DFT results

[Meep, on r²SCAN] Ir1 La1 Sr1 in #11: wire-grid polarizer extinction ratio at 365 nm = 21.8 dB, transmission of the wire grid at 365 nm = 65 %
[Meep, on r²SCAN] Bi3 Ca4 Gd1 in #188, gap: HSE06, wavelength: 365, period: 100, width: 30, height: 150: wire-grid polarizer extinction ratio at 365 nm = 30.2 dB, transmission of the wire grid at 365 nm = 65 %
[Meep, on r²SCAN] 1T-HfTe2 in #164: wire-grid polarizer extinction ratio at 365 nm = 10.6 dB, transmission of the wire grid at 365 nm = 77 %
[Meep, on r²SCAN] Ge3 Sc10 Te3 in #189: wire-grid polarizer extinction ratio at 365 nm = 24.3 dB, transmission of the wire grid at 365 nm = 65 %
[Meep, on r²SCAN] Mn1 Pt6 Zr1 in #123: wire-grid polarizer extinction ratio at 365 nm = 32.6 dB, transmission of the wire grid at 365 nm = 69 %
[Meep, on r²SCAN with the gap of HSE06] Cu2 Mn3 O8 in #12: wire-grid polarizer extinction ratio at 365 nm = 6.2 dB, transmission of the wire grid at 365 nm = 86 %